Computed values

Formula; Space group; Case; Theory; Result
RuPt₃; Pm3̄m; -; r2SCAN meta-GGA; "minimum optical phonon frequency ω_min at the Γ point (imaginary modes negative) 126.4 cm⁻¹; e-ph coupling constant 0.494; electron MFP at 300 K 4.597 nm"
CsHS; P21/m; -; DFT-LDA; minimum optical phonon frequency ω_min at the Γ point (imaginary modes negative) -156.3 cm⁻¹
Ba₃HfSn₂O₉; P3̄m1; -; PET-MAD-S 1.6 (machine-learned potential); "minimum optical phonon frequency ω_min at the Γ point (imaginary modes negative) 101.0 cm⁻¹; κl,avg (300 K) 8.284 W/mK; lattice thermal conductivity perpendicular to the c axis at 300 K 8.278 W/mK; c-axis lattice thermal conductivity at 300 K 8.297 W/mK; Tr(κL)/3 at 300 K with zero isotopic mass variance 8.346 W/mK"
Li₃Ga; Fm3̄m; (110) in-plane biaxial strain of -3.6%; DFT (PBEsol); minimum optical phonon frequency ω_min at the Γ point (imaginary modes negative) 211.4 cm⁻¹
HfMnAuRh; F4̄3m; in the unit cell of HfMnRuRh; r2SCAN meta-GGA; minimum optical phonon frequency ω_min at the Γ point (imaginary modes negative) 113.0 cm⁻¹
YAu₂Al; Fm3̄m; -; DFT (PBEsol); minimum optical phonon frequency ω_min at the Γ point (imaginary modes negative) 66.02 cm⁻¹
ScNi₅; F4̄3m; under biaxial strain of +1.6% in the (111) plane, other dimensions fixed; r2SCAN meta-GGA; minimum optical phonon frequency ω_min at the Γ point (imaginary modes negative) 99.52 cm⁻¹
Nb₂Fe₃Sn₂; R3m; -; MACE-MPA-0 (machine-learned potential); minimum optical phonon frequency ω_min at the Γ point (imaginary modes negative) 116.4 cm⁻¹
Zr2Fe2Al; Immm; -; HSE12; minimum optical phonon frequency ω_min at the Γ point (imaginary modes negative) 142.5 cm⁻¹
GaAl₂PAs₂; P3m1; at 2 GPa; r2SCAN meta-GGA; "minimum optical phonon frequency ω_min at the Γ point (imaginary modes negative) 64.30 cm⁻¹; κl,avg (300 K) 39.96 W/mK; lattice thermal conductivity perpendicular to the c axis at 300 K 45.44 W/mK; c-axis lattice thermal conductivity at 300 K 29.00 W/mK; Tr(κL)/3 at 300 K with zero isotopic mass variance 40.49 W/mK"
ordered LiIn₀.₅Al₀.₅Se₀.₅S₁.₅; P1; (001) in-plane biaxial strain of -0.8%; HSE06 hybrid DFT; minimum optical phonon frequency ω_min at the Γ point (imaginary modes negative) 90.34 cm⁻¹
BaRhSi₃; I4mm; -; HSE06 hybrid DFT; minimum optical phonon frequency ω_min at the Γ point (imaginary modes negative) 137.1 cm⁻¹